Calculations on BaAu2Bi4 (P42/mnm) with r2SCAN+rVV10 yield a volume of the conventional unit cell of 411.9 Å³ and a number of atoms in the cell of 14.

With DFT (PBEsol), we obtain for Cs2KInI4 (P2/m) a volume of the conventional unit cell (8 atoms) of 384.2 Å³ and a volume per atom of 48.03 Å³.

With r2SCAN meta-GGA, we obtain for CaMg3Ta2N6 (C2/m) a volume of the conventional unit cell (Z = 2) of 270.5 Å³.

Calculations on Hf2Zr2CN (Cmmm) with HSE06 hybrid DFT yield a volume of the conventional unit cell (12 atoms) of 193.5 Å³ and a volume per atom of 16.13 Å³.

With r2SCAN0, we obtain for β-dipotassium carbonate a volume of the conventional unit cell of 368.2 Å³ and a number of formula units Z of 4.

Calculations on Ni2GeSi (Pmn21) with optB88-vdW yield a volume of the conventional unit cell of 105.5 Å³ and a number of atoms in the cell of 8.

With r2SCAN meta-GGA, we obtain for MgCd2Ni2O5 (Cm) a volume of the conventional unit cell (20 atoms) of 246.2 Å³.

Calculations on AgInTe2 (silver indium telluride) (R3m) with PBE+D3 yield a volume of the conventional unit cell (hexagonal axes) of 404.8 Å³ and a number of formula units Z of 3.

Calculations on GaAl2PSb2 (P3m1) with r2SCAN meta-GGA yield a volume of the conventional unit cell of 156.2 Å³ and a number of atoms in the cell of 6.

Calculations on 2H-tantalum disulfide with optB86b-vdW yield a volume of the conventional unit cell of 114.8 Å³ and a number of formula units Z of 2.

Calculations on Sr4Fe6O13 (Fmm2) with PBE+U yield a volume of the conventional unit cell (92 atoms) of 1695 Å³.

With DFT (PBEsol), we obtain for MgAuZn2 (P4/mmm) a volume of the conventional unit cell of 62.84 Å³ and a number of formula units Z of 1.

Calculations on MgHfTa (Cmme) with r2SCAN meta-GGA yield a volume of the conventional unit cell (Z = 4) of 246.5 Å³.

Calculations on Ti2Pt2InBi (I-42d) with DFT (PBEsol) yield a volume of the conventional unit cell of 483.5 Å³ and a number of atoms in the cell of 24.

With DFT (PBE), we obtain for Au4InAs (F-43m) a volume of the conventional unit cell of 487.0 Å³, a number of atoms in the cell of 24 and a volume per atom of 20.29 Å³.

With MACE-MPA-0 (machine-learned potential), we obtain for MnFeCo3Pd3 (P4mm) a volume of the conventional unit cell (8 atoms) of 106.4 Å³ and a volume per atom of 13.31 Å³.